Simulation summary

crystal & space group & system & method & remark & result & expt. \\
\hline
LaPt3Sb & I4mm & - & DFT (r2SCAN) & - & bare conduction-electron plasma energy E$_{p}$ 3.56 eV; unscreened plasma energy (minimum over polarisation directions) 3.49 eV; lowest bulk plasmon energy 12.99 eV; α$_{s}$ (opaque sample) 45 %; luminous transmittance of a 10 nm thick film 25 %; hyperbolic window width 0.00 eV & - \\
CsBaNbSe$_{4}$ & P2$_{1}$/m & - & r2SCAN+rVV10 & - & principal EFG component V$_{zz}$ at the Cs site 3.27 ×10²¹ V/m²; EFG asymmetry parameter η at the Cs site 0.23; magnitude of C$_{Q}$(Cs) 0.271 MHz; highest Cs NQR frequency 0.058 MHz; principal EFG component V$_{zz}$ at the Ba site -6.52 ×10²¹ V/m²; EFG asymmetry parameter η at the Ba site 0.88 & - \\
Fe$_{7}$Al$_{2}$ & P$\bar{3}$m1 & at p = 9 GPa & CHGNet 0.3.0 (machine-learned potential) & - & lowest ω$_{opt}$(Γ) (< 0 if imaginary) 87.86 1/cm & - \\
MgAg3Ga7 & P3m1 & - & DFT (r2SCAN) & - & D(E$_{F}$) 0.34 per eV per atom & - \\
CuPt$_{3}$O$_{6}$ & C2/m & - & r2SCAN+U & - & ρ$_{calc}$ 11.07 g/cm3 & - \\
V$_{4}$Mo$_{3}$Rh & Pmmm & - & DFT (r2SCAN) & - & optical reflectivity R at 450 nm 58 %; optical reflectivity R at 550 nm 61 %; optical reflectivity R at 633 nm 66 %; optical reflectivity R at 650 nm 66 % & - \\
Ti$_{3}$MnFe$_{2}$ & P4/mmm & - & WC & doubtful: it includes the strain energy of another functional's geometry & heat of formation -0.42 eV/atom & - \\
Cu(111) on CuAlO2(01−12) (delafossite structure) & - & - & r2SCAN+rVV10 & this method failed a lab check: a work of adhesion's change between two substrates & interfacial work of separation 1.11 J m⁻²; W$_{ad}$ (capped at 2γ_metal) 1.11 J m⁻²; contact angle (CA) 114 deg & - \\
Zr2SeTe3 & Pm & sheet, 2 layers & rev-vdW-DF2 & - & calculated band gap E$_{g}$ 0.00 eV & - \\
ScMg$_{2}$ & I4$_{1}$/amd & - & DFT (r2SCAN) & - & ρλ along the worst axis 41.1 ×10⁻¹⁶ Ω m² & - \\
MgYScPt$_{2}$ & I$\bar{4}$m2 & - & PET-OMat-S (machine-learned potential) & - & lowest ω$_{opt}$(Γ) (< 0 if imaginary) 65.22 1/cm & - \\
Cu$_{3}$Au$_{2}$Zn$_{3}$ & Pmmm & - & DFT (r2SCAN) & - & mean imaginary part of the interband dielectric function from 800 to 2500 nm 14 & - \\
R3m MoS2(0001) on P63/mmc WSe2(0001), fit 2 & - & - & r2SCAN+rVV10 with HSE06 band edges & - & band offset VBM(MoS$_{2}$) − VBM(WSe$_{2}$) -0.546 eV; band offset CBM(MoS$_{2}$) − CBM(WSe$_{2}$) -0.551 eV & the interface of WSe2 with MoS2: valence band offset 0.83 eV (WSe2's edge is the higher, monolayer heterobilayer with finite twist angle, at K, micro-XPS with STM/STS), conduction band offset 0.76 eV (WSe2's edge is the higher, monolayer heterobilayer with finite twist angle, at K, micro-XPS with STM/STS) \\
KNaTlPO$_{4}$ & I$\bar{4}$ & - & DFT (r2SCAN) & - & electron band mass 0.82 m₀ & - \\
ZnMnF6 & R-3 & - & r2SCAN+rVV10 & - & rigidity modulus 37 GPa; E-modulus 87 GPa & - \\
AgCuIrO$_{4}$ & Imma & - & r2SCAN+U & - & silver site moment 0.10 μB; copper site moment -0.54 μB; iridium site moment 0.68 μB & - \\